Computed values

ordered In0.25Ga0.75S (P3m1) was studied in DFT-LDA, where its volume of the unit cell (8 atoms) equals 173.4 Å³. Ru2AgAu3O10 (Pmm2) was studied in rev-vdW-DF2, where its unit cell volume (Z = 1) equals 236.5 Å³.